ErPa$_{4}$O$_{10}$ [I4/m]
functional: DFT (r2SCAN)
remark: 4f levels left out
net magnetic moment excluding 4f moments: 3 μB per formula unit
μ₀M (excl. 4f moments): 0.18 T
P(E$_{F}$) in % without 4f magnetic moments: 97